DFT results

Within r²SCAN, Ag2 F6 Li1 Sc1 (P2_1/c) is found to have a formation energy relative to the convex hull of 5 meV per atom, an atomisation energy per atom of 4.47 eV atom⁻¹ and a ρ of 5.12 g/cm³.
Within r2SCAN+U+rVV10, Cl6 Mo1 Tl1 (R-3m) is found to have a formation energy relative to the convex hull of 113 meV per atom, a ρ of 4.06 g/cm³ and a formation enthalpy with spin-orbit coupling of -0.956 eV atom⁻¹.
Within r²SCAN, Cs2 F8 P1 (C2/m) is found to have a formation energy relative to the convex hull of 48 meV per atom, an atomisation energy per atom of 3.79 eV atom⁻¹ and a ρ of 3.18 g/cm³.
(C2H5N4)(NO3) (Cc) was studied in r2SCAN+rVV10, where its formation energy relative to the convex hull equals 498 meV per atom, its atomisation energy per atom equals 4.13 eV atom⁻¹ and its ρ equals 1.78 g/cm³.
Within r2SCAN+rVV10, C4H8CdCl2N8 (P2_1/c) is found to have a formation energy relative to the convex hull of 93 meV per atom, an atomisation energy per atom of 4.31 eV atom⁻¹ and a ρ of 2.25 g/cm³.
C12H10Br2FeN2O6 (P2_1/c) was studied in r2SCAN+rVV10, where its formation energy relative to the convex hull equals 238 meV per atom, its atomisation energy per atom equals 4.99 eV atom⁻¹ and its ρ equals 2.35 g/cm³.
Within r²SCAN, Ho1 O7 Si2 Tb1 (C2) (remark: 4f levels left out) is found to have a formation energy relative to the convex hull of 2 meV per atom and a ρ of 5.71 g/cm³.
Rb3LiCu2F9 (P-3m1) was studied in r²SCAN, where its formation energy relative to the convex hull equals 16 meV per atom, its atomisation energy per atom equals 3.81 eV atom⁻¹ and its ρ equals 4.64 g/cm³.
Bi2 Cl1 O4 Pr1 (P4/mmm) was studied in r²SCAN (remark: 4f levels left out), where its formation energy relative to the convex hull equals 0.0 meV per atom, its ρ equals 7.72 g/cm³ and its formation enthalpy with spin-orbit coupling equals -2.053 eV atom⁻¹.
Cs2 K1 Li1 Te2 (Ibam) was studied in r2SCAN+rVV10, where its formation energy relative to the convex hull equals 40 meV per atom, its atomisation energy per atom equals 2.75 eV atom⁻¹, its ρ equals 3.88 g/cm³ and its formation enthalpy with spin-orbit coupling equals -1.225 eV atom⁻¹.
C12H8CdI2N4O (P21) was studied in r2SCAN+rVV10, where its formation energy relative to the convex hull equals 259 meV per atom, its atomisation energy per atom equals 4.98 eV atom⁻¹, its ρ equals 2.49 g/cm³ and its formation enthalpy with spin-orbit coupling equals -0.072 eV atom⁻¹.
As2 Hg1 O8 Ti1 (C2/m) was studied in r²SCAN, where its formation energy relative to the convex hull equals 0.0 meV per atom, its atomisation energy per atom equals 4.49 eV atom⁻¹, its ρ equals 5.05 g/cm³ and its formation enthalpy with spin-orbit coupling equals -1.682 eV atom⁻¹.
Ag1 O8 P2 Sr2 (C2/m) was studied in r²SCAN, where its formation energy relative to the convex hull equals 4 meV per atom, its atomisation energy per atom equals 5.35 eV atom⁻¹ and its ρ equals 4.07 g/cm³.
Within r2SCAN+U, K3 O9 Th1 U2 (P3m1) is found to have a formation energy relative to the convex hull of 52 meV per atom and a ρ of 6.46 g/cm³.
C12H11NO3S2 (P-1) was studied in r2SCAN+rVV10, where its formation energy relative to the convex hull equals 232 meV per atom, its atomisation energy per atom equals 4.93 eV atom⁻¹ and its ρ equals 1.66 g/cm³.
In experiments on Ag2PtCl6 (Fm-3m), the formation enthalpy is -527 kJ/mol (single crystal, 298 K). Within r2SCAN+rVV10, Ag2PtCl6 (R-3) is found to have a formation energy relative to the convex hull of 0.0 meV per atom, an atomisation energy per atom of 2.98 eV atom⁻¹, a ρ of 5.20 g/cm³ and a formation enthalpy with spin-orbit coupling of -0.724 eV atom⁻¹.
Within r2SCAN+rVV10, As4 Ba4 Sn1 (P4_2/nmc) is found to have a formation energy relative to the convex hull of 24 meV per atom, an atomisation energy per atom of 3.92 eV atom⁻¹, a ρ of 5.10 g/cm³ and a formation enthalpy with spin-orbit coupling of -1.189 eV atom⁻¹.
Bi1 Li2 S3 (P-1) was studied in r²SCAN, where its formation energy relative to the convex hull equals 46 meV per atom, its atomisation energy per atom equals 3.28 eV atom⁻¹, its ρ equals 4.05 g/cm³ and its formation enthalpy with spin-orbit coupling equals -0.849 eV atom⁻¹.
Within r2SCAN+U+rVV10, Br6 Cs2 K1 Mo1 (Fm-3m) is found to have a formation energy relative to the convex hull of 15 meV per atom and a ρ of 4.04 g/cm³.
Within r²SCAN, Ca3 Ce1 N6 Np2 (C2/m) is found to have a formation energy relative to the convex hull of 7 meV per atom, an atomisation energy per atom of 5.49 eV atom⁻¹, a ρ of 7.34 g/cm³ and a formation enthalpy with spin-orbit coupling of -1.525 eV atom⁻¹.
Within r2SCAN+rVV10, Cs3Bi2PuTe6 (C2/m) is found to have a formation energy relative to the convex hull of 3 meV per atom, an atomisation energy per atom of 3.16 eV atom⁻¹, a ρ of 6.22 g/cm³ and a formation enthalpy with spin-orbit coupling of -0.928 eV atom⁻¹.
Al3 Ca1 Eu1 O7 (P2_1) was studied in r²SCAN, where its formation energy relative to the convex hull equals 24 meV per atom, its atomisation energy per atom equals 6.20 eV atom⁻¹ and its ρ equals 4.21 g/cm³.
Ni1 Se4 V2 (P-3m1) was studied in r2SCAN+rVV10, where its formation energy relative to the convex hull equals 69 meV per atom, its atomisation energy per atom equals 4.41 eV atom⁻¹ and its ρ equals 5.96 g/cm³.
Within r²SCAN, Cs3 F6 Pd1 (P4/mnc) is found to have a formation energy relative to the convex hull of 21 meV per atom, an atomisation energy per atom of 3.59 eV atom⁻¹ and a ρ of 4.76 g/cm³.
Within r2SCAN+rVV10, Cl1 F5 N1 Re1 (P2_1/m) is found to have a formation energy relative to the convex hull of 110 meV per atom, an atomisation energy per atom of 4.05 eV atom⁻¹, a ρ of 4.48 g/cm³ and a formation enthalpy with spin-orbit coupling of -1.722 eV atom⁻¹.
Within r2SCAN+U, Np1 O5 Tl4 (I4/m) is found to have a formation energy relative to the convex hull of 0.0 meV per atom and a ρ of 9.70 g/cm³.
Within r2SCAN+rVV10, C10H13Cl2NO4 (P-1) is found to have a formation energy relative to the convex hull of 259 meV per atom, an atomisation energy per atom of 4.58 eV atom⁻¹ and a ρ of 1.62 g/cm³.
As measured, AgBiSe2 (P-3m1) has a formation enthalpy of -94.1 kJ/mol (298 K, EMF). As measured, AgBiSe2 (room-temperature phase, hexagonal, P-3m1) has a density of 7.94 g/cm³ (298 K, X-ray). Within r²SCAN, beta-AgBiSe2 is found to have a formation energy relative to the convex hull of 0.0 meV per atom, an atomisation energy per atom of 2.87 eV atom⁻¹, a ρ of 7.93 g/cm³ and a formation enthalpy with spin-orbit coupling of -0.258 eV atom⁻¹.
Within r2SCAN+rVV10, Cs2 Li1 Na1 Se2 (Ibam) is found to have a formation energy relative to the convex hull of 9 meV per atom, an atomisation energy per atom of 2.98 eV atom⁻¹ and a ρ of 4.11 g/cm³.
Ag2 Ba1 S2 Se2 Si1 (C2) was studied in r2SCAN+rVV10, where its formation energy relative to the convex hull equals 12 meV per atom, its atomisation energy per atom equals 4.11 eV atom⁻¹ and its ρ equals 5.18 g/cm³.
MgMn5Cl12 (C2/m) was studied in r2SCAN+U+rVV10, where its formation energy relative to the convex hull equals 1 meV per atom and its ρ equals 2.94 g/cm³.
Within r2SCAN+rVV10, C15H13Cl3EuN3O (P-1) is found to have a formation energy relative to the convex hull of 204 meV per atom, an atomisation energy per atom of 5.06 eV atom⁻¹ and a ρ of 2.12 g/cm³.